Compound & Space group & Functional & Vacuum work function [eV] \\
\hline
(01$\bar{1}$3)-oriented Th$_{2}$C surface & P$\bar{3}$m1, No. 164 & DFT-r2SCAN & 2.90 \\